Calculated properties

Task: estimate the r²SCAN result for Al7P6Sb in Cm (at 0.5 GPa).
Answer: distance from Sb to its farthest first-shell neighbor 2.618 Å and ΔV/V0 -0.584 %

Task: estimate the r²SCAN result for Al3As2Sb in Imm2 (+1.5% biaxial strain in the (010) plane).
Answer: distance from Sb to its farthest first-shell neighbor 2.670 Å and strain along the (010) plane normal -0.811 %